At the r2SCAN+rVV10 level, tetragonal In2SbTe (No. 123) shows an elastic modulus c11 of 89.4 GPa, an elastic modulus c12 of 52.1 GPa, an elastic modulus c13 of 24.7 GPa, an elastic modulus c33 of 117 GPa, an elastic modulus c44 of 23.8 GPa and an elastic modulus c66 of 43.5 GPa. According to r2SCAN+rVV10, orthorhombic Ba2FeAs2 (No. 72) has an elastic modulus c44 of 14.9 GPa, an elastic modulus c55 of 23.1 GPa and an elastic modulus c66 of 14.8 GPa. According to r2SCAN+U, double perovskite NaLaFeWO6 has an elastic modulus c46 of 0.4 GPa. At the DFT (r2SCAN) level, orthorhombic MgAuIn2 (No. 63) shows an elastic modulus c44 of 27.2 GPa, an elastic modulus c55 of 42.0 GPa and an elastic modulus c66 of 9.7 GPa. According to DFT (r2SCAN), orthorhombic NaSi2O4(OH)·H2O (No. 43) has an elastic modulus c11 of 61.6 GPa, an elastic modulus c12 of 51.6 GPa, an elastic modulus c13 of 19.2 GPa, an elastic modulus c22 of 117 GPa, an elastic modulus c23 of 30.2 GPa and an elastic modulus c33 of 80.1 GPa. At the r2SCAN+U level, brownmillerite-type Ca2MnGaO5 (No. 46) shows an elastic modulus c11 of 193 GPa, an elastic modulus c12 of 124 GPa, an elastic modulus c13 of 100 GPa, an elastic modulus c22 of 213 GPa, an elastic modulus c23 of 74.5 GPa and an elastic modulus c33 of 222 GPa. According to DFT (r2SCAN), orthorhombic YNi6Zn6 (No. 71) has an elastic modulus c11 of 230 GPa, an elastic modulus c12 of 91.1 GPa, an elastic modulus c13 of 95.2 GPa, an elastic modulus c22 of 273 GPa, an elastic modulus c23 of 72.5 GPa and an elastic modulus c33 of 254 GPa. According to r2SCAN+rVV10, orthorhombic Ba3Pd2Bi7 (No. 65) has an elastic modulus c11 of 77.8 GPa, an elastic modulus c12 of 41.3 GPa, an elastic modulus c13 of 38.8 GPa, an elastic modulus c22 of 67.2 GPa, an elastic modulus c23 of 36.4 GPa and an elastic modulus c33 of 71.9 GPa. At the r2SCAN+U level, orthorhombic LiMnF4·H2O (No. 62) shows an elastic modulus c11 of 75.2 GPa, an elastic modulus c12 of 26.6 GPa, an elastic modulus c13 of 28.6 GPa, an elastic modulus c22 of 130 GPa, an elastic modulus c23 of 37.3 GPa and an elastic modulus c33 of 65.0 GPa. According to r2SCAN+rVV10, triclinic C20H14O10Zn (No. 2) has an elastic modulus c44 of 5.0 GPa, an elastic modulus c55 of 13.6 GPa, an elastic modulus c66 of 13.4 GPa, an elastic modulus c14 of 2.5 GPa, an elastic modulus c15 of -1.9 GPa and an elastic modulus c16 of -8.8 GPa. According to r2SCAN+rVV10, orthorhombic SrCaZnSb2 (No. 36) has an elastic modulus c11 of 99.1 GPa, an elastic modulus c12 of 36.0 GPa, an elastic modulus c13 of 25.0 GPa, an elastic modulus c22 of 78.8 GPa, an elastic modulus c23 of 19.3 GPa and an elastic modulus c33 of 57.0 GPa. At the r2SCAN+rVV10 level, tetragonal Ca4ScSe5 (No. 139) shows an elastic modulus c11 of 110 GPa, an elastic modulus c12 of 49.9 GPa, an elastic modulus c13 of 18.5 GPa, an elastic modulus c33 of 137 GPa, an elastic modulus c44 of 31.3 GPa and an elastic modulus c66 of 60.7 GPa. According to DFT (r2SCAN), tetragonal Sc2Rh5BeB2 (No. 127) has an elastic modulus c11 of 336 GPa, an elastic modulus c12 of 160 GPa, an elastic modulus c13 of 136 GPa, an elastic modulus c33 of 339 GPa, an elastic modulus c44 of 87.5 GPa and an elastic modulus c66 of 127 GPa. At the DFT (r2SCAN) level, tetragonal ordered Hf0.5Ti0.5Rh3 (No. 123) shows an elastic modulus c11 of 439 GPa, an elastic modulus c12 of 109 GPa, an elastic modulus c13 of 190 GPa, an elastic modulus c33 of 360 GPa, an elastic modulus c44 of 169 GPa and an elastic modulus c66 of 89.2 GPa. According to DFT (r2SCAN), monoclinic K2NbF7 (dipotassium heptafluoroniobate) (No. 14) has an elastic modulus c46 of 0.6 GPa. According to DFT (r2SCAN), monoclinic BaNi2S4 (No. 11) has an elastic modulus c44 of 21.0 GPa, an elastic modulus c55 of 25.2 GPa, an elastic modulus c66 of 35.4 GPa, an elastic modulus c15 of -15.0 GPa, an elastic modulus c25 of -11.6 GPa and an elastic modulus c35 of 1.4 GPa. According to DFT (r2SCAN), rhombohedral BaSrCa2In4 (No. 166) has an elastic modulus c11 of 61.8 GPa, an elastic modulus c12 of 18.1 GPa, an elastic modulus c13 of 17.0 GPa, an elastic modulus c33 of 60.6 GPa, an elastic modulus c44 of 15.7 GPa and an elastic modulus c14 of -7.4 GPa. At the DFT (r2SCAN) level, rhombohedral CaBiO3 (No. 146) shows an elastic modulus c15 of 3.2 GPa. At the DFT (r2SCAN) level, TlH2PO4 (P21/c) shows an elastic modulus c46 of 0.5 GPa. According to DFT (r2SCAN), monoclinic ScHf3Pd4 (No. 6) has an elastic modulus c11 of 194 GPa, an elastic modulus c12 of 139 GPa, an elastic modulus c13 of 138 GPa, an elastic modulus c22 of 206 GPa, an elastic modulus c23 of 109 GPa and an elastic modulus c33 of 154 GPa. According to DFT (r2SCAN), α-lithium uranyl phosphate (No. 2) has an elastic modulus c11 of 76.3 GPa, an elastic modulus c12 of 26.1 GPa, an elastic modulus c13 of 50.9 GPa, an elastic modulus c22 of 73.2 GPa, an elastic modulus c23 of 52.8 GPa and an elastic modulus c33 of 114 GPa. At the DFT (r2SCAN) level, orthorhombic VCrB2 (No. 38) shows an elastic modulus c44 of 233 GPa, an elastic modulus c55 of 232 GPa and an elastic modulus c66 of 292 GPa. According to DFT (r2SCAN), monoclinic Y6AuS5 (No. 12) has an elastic modulus c44 of 68.7 GPa, an elastic modulus c55 of 68.2 GPa, an elastic modulus c66 of 50.6 GPa, an elastic modulus c15 of -24.8 GPa, an elastic modulus c25 of 23.3 GPa and an elastic modulus c35 of -1.0 GPa. At the DFT (r2SCAN) level, melilite-type Sr2MnGe2OS6 shows an elastic modulus c11 of 76.5 GPa, an elastic modulus c12 of 36.9 GPa, an elastic modulus c13 of 26.3 GPa, an elastic modulus c33 of 82.6 GPa, an elastic modulus c44 of 16.8 GPa and an elastic modulus c66 of 21.7 GPa.